Calculated properties

r²SCAN+rVV10 predicts that Ag2AsBaSn in No. 107 has a theoretical band gap Eg of 0.00 eV.
r²SCAN+rVV10 predicts that AgMg(110) on Hf-terminated SrHfO3(101) has an interfacial distance of 2.12 angstrom.
r2SCAN gives CdGd4Ru in No. 216 an elastic tensor component C11 of 93.7 GPa, an elastic tensor component C12 of 38.4 GPa and an elastic tensor component C44 of 23.2 GPa.
PBEsol predicts that a (100)-oriented surface of La2P3Pd4 in No. 119 (6.2 Å thick film) has a surface energy of 1.48 J m-2.
r²SCAN shifted to the HSE06 gap predicts that Mg2TcO4 in Imm2 has a long-wavelength index of refraction of 2.10, an electronic contribution to the dielectric constant of 4.42, a 589 nm refractive index of 2.18, a long-wavelength birefringence of 0.351, a birefringence at a wavelength of 589 nm of 0.437 and an Abbe no. of 17.
rVV10 predicts that GaOS2Sb in No. 129 (remark: without LO-TO splitting) has a highest phonon wavenumber at q = 0 (without LO–TO splitting) of 515 1/cm.
r²SCAN+rVV10 with HSE06 band edges predicts that CdSe(110) [F-43m] grown on SiB3(100) [Imma], fit 2 has a valence-band edge of CdSe above that of SiB3 of 0.102 eV and a conduction-band edge of CdSe above that of SiB3 of -0.697 eV.
r2SCAN predicts that Sc6PtAs2Se3 in C2/m has a mean atoms-in-molecules (AIM) basin volume for Sc of 11.1 Å³, a mean atoms-in-molecules (AIM) basin volume for Pt of 31.6 Å³, a mean atoms-in-molecules (AIM) basin volume for As of 29.6 Å³ and a mean atoms-in-molecules (AIM) basin volume for Se of 29.7 Å³.
r2SCAN gives B2FrO6Ta in No. 31 a hydrostatic bulk modulus of 99.7 GPa.
r²SCAN with HSE06 band edges gives Pb on the Bi site in Aurivillius-phase Bi2O9W2 in No. 60 a zero-phonon line (ZPL) for electron capture at q = 0 of 2.56 eV, a structural relaxation energy after a defect of charge 0 captures an electron of 0.90 eV, a mean phonon energy ħω for electron capture at q = 0 of 61 meV, a classical NMP barrier (e⁻ capture, initial charge state 0) of 0.77 eV, an emission peak energy for radiative electron capture in charge state 0 of 1.66 eV and an emission linewidth at room temperature for electron capture by the 0 charge state of 0.61 eV.
r2SCAN predicts that Ag2InBSe4 in I-4 has a modulus of the boron nuclear quadrupole coupling e²Qq/h of 0.013 MHz, a highest ν_NQR(B) of 0.006 MHz, an electric field gradient (EFG) Vzz at selenium nuclei of 21.0 ×10²¹ V/m² and a (Vxx − Vyy)/Vzz at the Se site of 0.97.
r²SCAN+rVV10 gives Tc2Y in No. 194 a density of 8.67 g/cm³, an energy relative to competing phases of -137 meV per atom, a cohesive energy (E_coh) of 6.04 eV atom⁻¹ and a density of states at the Fermi level of 1.13 per eV per atom.
r²SCAN+rVV10 gives GeSb2Se4 in No. 160 (T = 300 K) a phonon frequency at 50% of cumulative κ_lat (grain size 100 nm) of 52 1/cm and a phonon frequency at 90% of cumulative κ_lat (grain size 100 nm) of 107 1/cm.
HSE06 + SOC gives hole transport in O3SnZr in No. 148 a Seebeck coefficient S at T = 600 K and doping concentration 1e+18 cm⁻³ of 509 μV K⁻¹, a Seebeck coefficient S at T = 600 K and doping concentration 1e+19 cm⁻³ of 313 μV K⁻¹ and a Seebeck coefficient S at T = 600 K and doping concentration 1e+20 cm⁻³ of 136 μV K⁻¹.
r2SCAN gives AlCNSi in No. 156 (under biaxial strain of +3% in the (11-20) plane, other dimensions fixed) an energy difference ΔE with respect to the unstrained lattice of 29.74 meV per atom and an average in-plane stress (tensile positive) of 14.65 GPa.
r2SCAN predicts that Ir6Y5Zr in No. 65 has a NN Zr–Ir separation of 2.85 angstrom and a NN Y–Ir separation of 2.89 angstrom.